DFT results

Formula  Space group  System  Theory  Remark  Result
Ga  Cmcm  at 3 GPa  PET-OMat-S (machine-learned potential)  -  lowest optical phonon at the zone centre (negative if imaginary) 59.19 cm⁻¹
Sc$_2$MgTiN  P4/mmm, tetragonal  -  r2SCAN  -  unscreened plasma energy of free electrons 3.01 eV; least unscreened plasma energy over polarisations 2.91 eV; lowest plasmon 13.45 eV; sunlight absorbed by an opaque piece 51 %; daylight through a 10 nm film 28 %; width of hyperbolic range 0.00 eV
C22H24Er2O16  P-1  -  r2SCAN+rVV10  4f levels left out  calculated least direct gap slope with log volume 0.06 eV; hydrostatic bulk modulus 29.9 GPa
ZnPdF$_6$  R-3, rhombohedral  -  r2SCAN  -  electronic permittivity 3.56; ionic permittivity 2.78; refractive index 1.89; birefringence 0.067; reflectance below the gap 0.094; electronic polarisability 10.6 Å³ per formula unit
Au$_4$Ag$_4$Cd  I4/mmm, tetragonal  -  r2SCAN  -  calculated band gap 0.00 eV
HgICl$_2$  P-1, triclinic  -  r2SCAN+rVV10  -  formation energy -0.57 eV per atom
YAcNpO$_6$  P-31c, trigonal  -  r2SCAN  -  energy above hull 0.0 meV/atom; cohesive energy 6.74 eV/atom; density 7.21 g/cm³; formation energy with spin-orbit coupling -3.543 eV/atom
Co$_4$Ga$_3$Ge  R3, rhombohedral  -  r2SCAN with spin–orbit coupling  -  magnetic anisotropy constant 0.27 MJ/m³; magnetic anisotropy energy 0.042 meV per magnetic atom; magnetic anisotropy field 1.8 T; magnetic hardness parameter 1.55; bound on the energy product 29 kJ/m³; spin magnetisation 0.38 T
Ge5S2Te3  Cm  -  r2SCAN  -  calculated band gap 0.58 eV
Ba$_2$RuH$_6$  Fm-3m, cubic  -  WC  -  formation energy -0.59 eV per atom
Li$_8$GeO$_6$  P6$_3$cm, hexagonal  -  r2SCAN  -  mean Bader basin volume (Li) 3.0 Å³; mean Bader basin volume (Ge) 8.0 Å³; mean Bader basin volume (O) 17.8 Å³
Ag2W2O7  P-1  Cl on O's site, site 2i at 0.17 0.51 0.7, in equilibrium with the phases into which the crystal would decompose  r2SCAN with HSE06 band edges  -  formation energy with Fermi level at valence band top (charge 0) 2.56 eV; formation energy with Fermi level at valence band top (charge -1) 5.22 eV
Cs$_2$CeTe$_3$O$_{12}$  R-3m, rhombohedral  -  r2SCAN  -  electron mass (in the ab plane) 1.7 m_e; electron mass (along c) 1.8 m_e
SrGeOS2  P212121  -  r2SCAN  -  isochoric specific heat at 298 K 0.441 J/(g K)
TiWN$_3$  C2/m, monoclinic  -  r2SCAN  -  volume 10.0 Å³ per atom
BaSe2S  P21  -  r2SCAN+rVV10  -  calculated band gap 1.45 eV
AgInSeS  Cc, monoclinic  -  GW (G0W0@r2SCAN)  -  quasiparticle weight at valence top 0.75; quasiparticle weight at conduction bottom 0.78
AcP$_5$  P2$_1$/m, monoclinic  -  r2SCAN  -  electrons per atom (filled shells, Ac 6d) 1.9; band centre from the valence band top (filled shells, Ac 6d) -3.72 eV; electrons per atom (filled shells, Ac 5f) 0.4; band centre from the valence band top (filled shells, Ac 5f) -3.24 eV; electrons per atom (filled shells, P 3p) 3.5; band centre from the valence band top (filled shells, P 3p) -4.12 eV
Ge$_9$Si$_5$  R3m, rhombohedral  -  PBEsol  -  lowest optical phonon at the zone centre (negative if imaginary) 41.26 cm⁻¹; mean lattice thermal conductivity at 300 K 39.11 W/(m K); lattice thermal conductivity across the c axis at 300 K 45.31 W/(m K); lattice thermal conductivity along the c axis at 300 K 26.70 W/(m K); mean lattice thermal conductivity at 300 K with a single isotope of each element 44.49 W/(m K)
Ag(111) on YF3(001) (β-YF3 structure)  -  -  r2SCAN+rVV10  this method failed a lab check: a work of adhesion's change between two substrates  work of separation 0.520 J/m²; work of adhesion (at most twice the metal's surface energy) 0.524 J/m²; contact angle 125 degrees
SrSnIr$_2$O$_6$  C2/m, monoclinic  -  HSE06  -  magnetic moment 0.00 μB per atom
Na$_3$Nd$_2$TmTe$_6$  C2/m, monoclinic  -  r2SCAN+rVV10  4f levels left out  energy above hull 4 meV/atom; density 5.59 g/cm³; formation energy with spin-orbit coupling -1.550 eV/atom
2H-MoS2  P63/mmc  K on Mo's site, in the growth that favours it most  r2SCAN+rVV10 with HSE06 band edges  further charges may be stable  formation energy with Fermi level in mid gap 6.80 eV
MnAl$_2$SeS$_3$  P1, triclinic  -  r2SCAN  -  energy above hull 4 meV/atom; cohesive energy 4.29 eV/atom; density 2.98 g/cm³